Simulation summary

We ran r²SCAN+rVV10 on glassy Si₄₄C₅₆ (at.%, 2.537 g/cm3) (remark: a learned potential made the glass; the glass is under strong stress) and found that its calculated pressure is -10.2 GPa.
When Cs₂H₂Pd(001) surface (space group Pnnm, #58) (16.3 Å film) is calculated with GGA-PBEsol, the CBM depth below vacuum is 1.21 eV.
We ran HSE03 on In2B2PAs3 (space group Cm) and found that its calculated energy band gap is 0.27 eV.
When HfIrRhZn (space group F-43m, #216) is calculated with r²SCAN, the Hf-5d N(EF) per eV per Hf atom is 0.12, the Rh-4d N(EF) per eV per Rh atom is 0.13, the Ir-5d N(EF) per eV per Ir atom is 0.085 and the Zn-3d N(EF) per eV per Zn atom is 0.003.
When I substituting for Se (site 5 of 5) in Hg6SSe5 (space group P1) (1 in 10) is calculated with r²SCAN, the a-axis length is 4.389 Å, the unit cell dimension b is 7.615 Å, the cell length c is 11.62 Å, the average distance from the dopant site to its 4 nearest neighbors is 3.102 Å and the relative change in mean atomic volume is 3.482 %.
We ran r²SCAN on Si₃VW₄(211) surface (space group I4/mcm, #140) and found that its specific surface energy is 2.54 J/m².
When glassy 69ZnO·19WO₃·12GeO₂ is calculated with r²SCAN+rVV10 (remark: a learned potential made the glass), the specific mass is 5.82 g cm⁻³.
We ran HSE on C_{O} in bixbyite indium(III) oxide (space group Ia-3, #206) (remark: C_O(+6) may not be converged; shallow levels aren't counted) and found that its most positive stable charge state is 6 e.
When AlIrTi₂ (space group F-43m, #216) is calculated with r²SCAN, the net magnetization is 0.39 T and the electron spin polarisation at εF is 96 %.
When Hf₆In₂Pd (space group P-62m, #189) is calculated with r²SCAN, the minimum hafnium–palladium bond distance d_min is 2.70 Å and the minimum hafnium–indium bond distance d_min is 3.01 Å.
We ran HSE on NaZnAlF6 (space group P-31c) and found that its calculated energy band gap is 8.22 eV.
When BeTe₂Zn (space group P-4m2, #115) is calculated with r²SCAN+rVV10, the E_hull is 18 meV atom⁻¹, the atomisation energy per atom is 3.12 eV per atom, the volumetric mass density is 5.43 g cm⁻³ and the SOC-corrected formation energy is -0.469 eV per atom.
We ran GGA-PBEsol on KLaO₆Zr₂ (space group P4/mmm, #123) and found that its ΔHf is -3.28 eV per atom.
When Al₂NiPt₃Y₂ (space group P3m1, #156) is calculated with PBEsol+DMFT, the highest long-lived on-site d-electron moment in the paramagnetic (PM) phase is 0.033 Bohr magnetons, the maximum short-time (τ = 0) d-shell moment is 0.979 Bohr magnetons and the effective mass enhancement is 1.057.
We ran GGA-PBEsol on MnFeCo2Ni (space group Fmm2) (-1.2% biaxial strain in the (001) plane) and found that its volume is 10.5 A^3/atom.
When CrF₁₂Sb₂ (space group P-1, #2) is calculated with HSE, the largest magnitude of the magnetisation integrated over one Cr-centred atomic sphere is 3.18 Bohr magnetons.